First-principles data

Na<sub>14</sub>Mg<sub>2</sub>O<sub>9</sub> (P-3, No. 147) | r2SCAN | distance to the convex hull: 3 meV per atom | atomisation energy per atom: 3.37 eV/atom | D<sub>calc</sub>: 2.47 g/cm3
GaHfTe (P4/nmm) | r2SCAN+D4 | E<sub>form</sub>: -0.6 eV/atom
MnFeSn (P-3m1) | r2SCAN | K<sub>0</sub>: 100 GPa
HfZrW4 (F-43m) | r2SCAN | modulus of rigidity: 98 GPa | modulus of elasticity: 256 GPa
Co–B glass (83 at.% Co and 17 at.% B) | r2SCAN (remark: a learned potential made the glass; some cells are partly ordered) | harmonic specific heat at 500 K: 0.466 kJ/(kg K) | harmonic specific heat at 600 K: 0.473 kJ/(kg K)
LaCu<sub>2</sub>Ga (R-3m, No. 166) | r2SCAN | spectral reflectance R(λ) at 450 nm: 46 % | spectral reflectance R(λ) at 550 nm: 51 % | spectral reflectance R(λ) at 633 nm: 60 % | spectral reflectance R(λ) at 650 nm: 61 %
TiTa<sub>2</sub>O<sub>6</sub> (P4<sub>2</sub>/mnm, No. 136), at 600 K | r2SCAN+U | median mean free path of heat carriers: 13 nm | median speed of heat-carrying phonons: 3.0 km s⁻¹ | median relaxation time of heat-carrying phonons: 3.8 ps
amorphous Si-Al-O-N (cation ratio Si:Al = 75:25, N/(N+O) = 0.47) | r2SCAN+rVV10 (remark: a learned potential made the glass) | ion-clamped dielectric constant: 3.18 | ε(0): 7.10
cesium thiocyanate (CsSCN) (Pnma, No. 62) | r2SCAN+rVV10 | Cs rms displacement from equilibrium along a, ⟨u_a²⟩^(1/2), at 298 K: 0.202 angstrom | b-axis RMS displacement of Cs at 298 K: 0.168 angstrom | u<sub>rms</sub>,∥c(Cs, 298 K): 0.186 angstrom | C rms displacement from equilibrium along a, ⟨u_a²⟩^(1/2), at 298 K: 0.188 angstrom | b-axis RMS displacement of C at 298 K: 0.162 angstrom | u<sub>rms</sub>,∥c(C, 298 K): 0.174 angstrom
ordered W<sub>0.625</sub>Mo<sub>0.375</sub>(110) surface (P4/mmm, No. 123), 6.7 Å film | HSE12s (remark: doubtful) | average DOS within approximately ±0.2 eV of the Fermi level: 0.637 states/eV per atom
PdCu<sub>3</sub>Be<sub>4</sub>(001) surface (I4/mmm, No. 139) | r2SCAN | surface energy per unit area: 2.0 J m⁻²
Mg<sub>2</sub>VO<sub>3</sub>(PO<sub>4</sub>) (Cm, No. 8) | HSE06 | theoretical E<sub>g</sub>^dir: 4.66 eV | theoretical SOC-corrected band gap: 4.66 eV